Simulation summary

We ran DFT (PBEsol) on In4Ni3Pd (space group Im-3m, no. 229) and found that its linear CTE α_avg (300 K) is 18.29 ppm/°C, its Gruneisen gamma at 300 K is 2.902, its Cp at 300 K is 205.12 J/(mol K) and its third-law entropy at 298.15 K is 327.92 J/(mol K).
We ran r2SCAN meta-GGA on Ag8Mg2Sb (space group C2/m, no. 12) and found that its E_hull is 81 meV per atom, its cohesive energy is 2.69 eV atom⁻¹, its N(EF) is 0.29 per eV per atom, its bare Sommerfeld coefficient is 7.5 mJ/(mol K²), its D_calc is 8.56 g/cm3 and its formation energy per atom including spin-orbit coupling is -0.060 eV atom⁻¹.
When PdScSn (space group P-62c, no. 190) is calculated with r2SCAN meta-GGA, the E_hull is 0.0 meV per atom, the cohesive energy is 4.68 eV atom⁻¹, the N(EF) is 0.33 per eV per atom, the bare Sommerfeld coefficient is 2.34 mJ/(mol K²), the D_calc is 7.70 g/cm3 and the formation energy per atom including spin-orbit coupling is -0.878 eV atom⁻¹.
When InPSi (space group R3m, no. 160) is calculated with PET-OMAD-S (machine-learned potential), the third-law entropy at 298.15 K is 84.12 J/(mol K).
When SSi (space group Cmc21, no. 36) is calculated with r2SCAN+rVV10, the constant-volume heat capacity at 50 K is 9.6 J/(mol K), the constant-volume heat capacity at 100 K is 19.8 J/(mol K), the constant-volume heat capacity at 200 K is 33.2 J/(mol K), the constant-volume heat capacity at 298 K is 40.4 J/(mol K), the constant-volume heat capacity at 600 K is 47.0 J/(mol K) and the constant-volume heat capacity at 1000 K is 48.8 J/(mol K).
When AlB14Li (space group Imma, no. 74) is calculated with r2SCAN meta-GGA, the S_vib at 50 K is 3 J/(mol K), the S_vib at 100 K is 16 J/(mol K), the S_vib at 200 K is 62 J/(mol K), the S_vib at 298 K is 123 J/(mol K), the S_vib at 600 K is 307 J/(mol K) and the S_vib at 1000 K is 483 J/(mol K).
We ran r2SCAN meta-GGA on Ir2MoSi3 (space group Pmc21, no. 26) and found that its E_hull is 105 meV per atom, its cohesive energy is 6.18 eV atom⁻¹, its N(EF) is 0.72 per eV per atom, its bare Sommerfeld coefficient is 10.14 mJ/(mol K²), its D_calc is 10.81 g/cm3 and its formation energy per atom including spin-orbit coupling is -0.519 eV atom⁻¹.
We ran r2SCAN meta-GGA on Ga5IrZr3 (space group P-62m, no. 189) and found that its E_hull is 0.0 meV per atom, its cohesive energy is 5.01 eV atom⁻¹, its N(EF) is 0.33 per eV per atom, its bare Sommerfeld coefficient is 6.93 mJ/(mol K²), its D_calc is 8.67 g/cm3 and its formation energy per atom including spin-orbit coupling is -0.741 eV atom⁻¹.
When LaIrPd (space group Imma) is calculated with PBEsol+DMFT, the Sommerfeld constant is 4.248 mJ/(mol K²).
We ran r2SCAN meta-GGA on Ni4P4Ti3 (space group Immm, no. 71) and found that its E_hull is 45 meV per atom, its cohesive energy is 5.18 eV atom⁻¹, its N(EF) is 0.57 per eV per atom, its bare Sommerfeld coefficient is 14.7 mJ/(mol K²) and its D_calc is 6.14 g/cm3.
We ran r2SCAN meta-GGA on K2Li14O14Pb3 (space group Immm, no. 71) and found that its S_vib at 50 K is 43 J/(mol K), its S_vib at 100 K is 145 J/(mol K), its S_vib at 200 K is 386 J/(mol K), its S_vib at 298 K is 610 J/(mol K), its S_vib at 600 K is 1102 J/(mol K) and its S_vib at 1000 K is 1502 J/(mol K).
When CNVW (space group Pmn21, no. 31) is calculated with PBEsol+DMFT, the Sommerfeld constant is 1.224 mJ/(mol K²).
When CoMo2Pt (space group Pmm2, no. 25) is calculated with r2SCAN meta-GGA, the E_hull is 81 meV per atom, the cohesive energy is 5.51 eV atom⁻¹, the N(EF) is 0.47 per eV per atom, the bare Sommerfeld coefficient is 4.40 mJ/(mol K²), the D_calc is 13.01 g/cm3 and the formation energy per atom including spin-orbit coupling is -0.093 eV atom⁻¹.
When GeNiRh (space group Pnma, no. 62) is calculated with r2SCAN meta-GGA, the E_hull is 0.0 meV per atom, the cohesive energy is 5.08 eV atom⁻¹, the N(EF) is 0.67 per eV per atom, the bare Sommerfeld coefficient is 4.77 mJ/(mol K²) and the D_calc is 10.13 g/cm3.
When MoO6V3 (space group R3, no. 146) is calculated with r2SCAN+U, the S_vib at 100 K is 29 J/(mol K), the S_vib at 200 K is 100 J/(mol K), the S_vib at 298 K is 167 J/(mol K), the S_vib at 600 K is 317 J/(mol K) and the S_vib at 1000 K is 439 J/(mol K).
When Na3Au2Sn (space group Fmm2) is calculated with r2SCAN, harmonic, the ratio of the frequencies just above and just below the lowest phonon gap in r2SCAN (1 for a gapless spectrum) is 1, the zero-point energy EZP from r2SCAN phonons is 20.9 meV per atom and the entropy of lattice vibrations at 298 K at the r2SCAN level is 264.0 J/(mol K).
We ran r2SCAN meta-GGA on FeRh2Sc (space group Fm-3m, no. 225) and found that its E_hull is 41 meV per atom, its cohesive energy is 5.51 eV atom⁻¹, its N(EF) is 0.45 per eV per atom, its bare Sommerfeld coefficient is 4.20 mJ/(mol K²) and its D_calc is 8.57 g/cm3.
We ran r2SCAN meta-GGA on FeGa2Ir4Zn (space group P4/mmm, no. 123) and found that its E_hull is 0.0 meV per atom, its cohesive energy is 5.43 eV atom⁻¹, its N(EF) is 0.16 per eV per atom, its bare Sommerfeld coefficient is 3.12 mJ/(mol K²), its D_calc is 15.68 g/cm3 and its formation energy per atom including spin-orbit coupling is -0.369 eV atom⁻¹.
We ran r2SCAN meta-GGA on AgF6Pd (space group P-1, no. 2) and found that its constant-volume heat capacity at 50 K is 40.0 J/(mol K), its constant-volume heat capacity at 100 K is 85.6 J/(mol K), its constant-volume heat capacity at 200 K is 140.0 J/(mol K), its constant-volume heat capacity at 298 K is 165.6 J/(mol K), its constant-volume heat capacity at 600 K is 189.6 J/(mol K) and its constant-volume heat capacity at 1000 K is 196.0 J/(mol K).
We ran r2SCAN meta-GGA on Ti3MoIr2 (space group Cmmm) and found that its E_hull is 0.0 meV per atom, its cohesive energy is 6.47 eV atom⁻¹, its N(EF) is 0.37 per eV per atom, its bare Sommerfeld coefficient is 5.16 mJ/(mol K²), its D_calc is 11.54 g/cm3 and its formation energy per atom including spin-orbit coupling is -0.808 eV atom⁻¹.
When La2PtSi (space group P21/m, no. 11) is calculated with r2SCAN meta-GGA, the E_hull is 43 meV per atom, the cohesive energy is 5.56 eV atom⁻¹, the N(EF) is 0.50 per eV per atom, the bare Sommerfeld coefficient is 4.72 mJ/(mol K²), the D_calc is 7.98 g/cm3 and the formation energy per atom including spin-orbit coupling is -0.994 eV atom⁻¹.
When CoPt2Rh6 (space group C2/m, no. 12) is calculated with PBEsol+DMFT, the Sommerfeld constant is 57.942 mJ/(mol K²).
When BaO5RhSr2 (space group Immm, no. 71) is calculated with PBEsol+DMFT, the Sommerfeld constant is 19.863 mJ/(mol K²).
When Ca4GeSi (space group R-3m, no. 166) is calculated with r2SCAN meta-GGA, the lowest Γ-point phonon frequency excluding acoustic modes (imaginary reported as negative) is 105.0 1/cm, the linear CTE α_avg (300 K) is 13.53 ppm/°C, the Gruneisen gamma at 300 K is 1.230, the Cp at 300 K is 143.82 J/(mol K) and the third-law entropy at 298.15 K is 199.86 J/(mol K).